With r2SCAN+rVV10, we obtain for rock-salt YN (space group Fm-3m) a shear modulus G of 131 GPa and a modulus of elasticity of 314 GPa.